Computed values

monoclinic K3YBi2Te6 (space group #12) was studied in r2SCAN+rVV10 shifted to the HSE06 gap, where its n(0) equals 3.01, its clamped-ion dielectric permittivity ε(∞) equals 9.07, its 589 nm refractive index equals 3.74, its optical birefringence (λ → ∞) equals 0.352, its Δn(589 nm) equals 0.822 and its direct optical absorption onset E_onset at 1 μm⁻¹ equals 2.48 eV.
hexagonal Zr5Sb4 (space group #193) was studied in DFT-r2SCAN (remark: metallic, and in good metals electrons carry most of the heat), where its K/μ equals 2.22, its longitudinal sound velocity equals 4.81 km/s, its transverse speed of sound equals 2.55 km/s, its Debye-averaged speed of sound equals 2.85 km/s, its Debye temperature T_D equals 302 K and its minimum lattice thermal conductivity equals 0.70 W/m·K.